First-principles data

At the hybrid DFT (HSE06) level, Cl3 Tl1 in C2/m shows a calculated layer band gap of 3.77 eV. At the hybrid DFT (HSE06) level, Na2TeI6 in R-3 shows a calculated layer band gap of 2.93 eV. At the hybrid DFT (HSE06) level, Mg2SCl2 in P-3m1 shows a calculated layer band gap of 5.22 eV. According to hybrid DFT (HSE06), Al2 Te5 in Cmc2₁ has a calculated layer band gap of 1.91 eV. According to hybrid DFT (HSE06), Se1 Te1 Zr1 in C2/m has a calculated layer band gap of 0.37 eV. According to hybrid DFT (HSE06), Br6 Mn2 V1 in C2/m has a calculated layer band gap of 3.58 eV. At the hybrid DFT (HSE06) level, TiSe3 in P21/m shows a calculated layer band gap of 0.66 eV. At the hybrid DFT (HSE06) level, Br1 Cr1 O1 in Pmmn shows a calculated layer band gap of 2.98 eV. At the hybrid DFT (HSE06) level, Cl1 Li1 Se1 Sr1 in R3̄m shows a calculated layer band gap of 4.47 eV. At the r2SCAN+rVV10 level, I2 S2 U1 in C2/m shows a calculated layer band gap of 0.99 eV, a calculated layer least direct gap of 1.01 eV and a calculated layer band gap with spin-orbit coupling of 0.88 eV.